Simulation summary

HSE03 gives half-Heusler CuMgBi (at 3 gigapascals) a lowest zone-center optical phonon frequency (negative if imaginary) of 151.3 cm-1.